Simulation summary

| formula | symmetry | system | method | remark | result |
|---|---|---|---|---|---|
| rhombohedral Ag4Al2LaZn | R-3m, rhombohedral | - | r2SCAN | - | shortest Ag–Zn distance 2.59 Å; shortest Ag–Al distance 2.62 Å; shortest La–Ag distance 3.24 Å |
| NiMn2O4 | Imma | - | r²SCAN+U and HSE06 | - | ε_∞ 6.42; ε_0 − ε_∞ 5.73; real part of the refractive index 2.53; optical anisotropy Δn 0.186; reflectivity below the band gap 0.188; high-frequency polarizability α_∞ 11.4 Å³ per formula unit |
| (100)-oriented orthorhombic AlAs4K surface | Pnma, orthorhombic | - | r2SCAN | perhaps lowered by a distortion | surface energy 0.6 J m⁻² |
| Li2B2Se5 | Cmcm | gap: HSE06, wavelength: 589, thickness: 500 | r2SCAN | - | calculated Kane energy E_P of the lowest direct interband transition 0.03 eV |
| CaAl | Cmcm | on the lattice of SrAl | HSE06 | - | electronic DOS in a window of about ±0.2 eV centered on the Fermi energy 0.468 states/eV per atom; mean Fermi velocity ⟨v_F⟩ 6.275 10⁵ m/s |
| CaScGaS4 | Imma | at 600 K | r2SCAN | - | median free path ℓ of the phonons that carry heat 31 nm; median phonon group velocity (heat-carrying modes) 3.2 km/s; median heat-carrier lifetime 9.8 ps |
| orthorhombic BaBiCaO6Sb | P222, orthorhombic | - | r2SCAN | - | formation energy per atom -2.2 eV/atom |
| (103)-oriented tetragonal As2Pd2Sr surface | I4/mmm, tetragonal | outermost layer Pd, subsurface As | r2SCAN | - | perpendicular relaxation of the outermost palladium atoms away from the slab's central plane -0.42 Å |
| hexagonal AgInSc | P63/mmc, hexagonal | - | r2SCAN | - | Sc 3d orbital occupancy per atom 1.8; mean energy of the filled scandium 3d states measured from the Fermi level -1.57 eV; Ag 4d orbital occupancy per atom 9.7; mean energy of the filled silver 4d states measured from the Fermi level -5.31 eV; In 5s orbital occupancy per atom 1.3; mean energy of the filled indium 5s states measured from the Fermi level -5.99 eV |
| monoclinic Bi2O6W | C2/m, monoclinic | -4.5% uniaxial strain along [010], other dimensions held | B1WC | - | calculated electronic band gap 3.1 eV |
| tetragonal B24LaY3 | P4/mmm, tetragonal | - | r2SCAN | - | intraband plasma frequency 5.43 eV; v_F,rms 9.87 ×10⁵ m/s; ρλ 16.8 ×10⁻¹⁶ Ω m²; minimum unscreened plasma frequency 5.09 eV; plasma frequency along the direction where it is highest 5.60 eV; resistivity scaling figure of merit ρλ for the best axis 15.9 ×10⁻¹⁶ Ω m² |
| tetragonal BCuHg2S4 | I-4, tetragonal | -0.75% uniaxial strain along [100] | PBEsol | without LO-TO splitting | highest phonon wavenumber at q = 0 (without LO–TO splitting) 617 cm^-1 |